Calculated properties

Crystal & Symmetry & Functional & Result \\
\hline
CrNi$_{2}$B$_{3}$ & Amm2, #38 & MACE-MPA-0 (machine-learned potential) & unit-cell volume (24 atoms) 194.1 Å³; volume per atom 8.087 Å³ \\
C15H12ClF2N3O3 & P-1 & r²SCAN+rVV10 & unit-cell volume 667.4 Å³; number of atoms in the cell 72 \\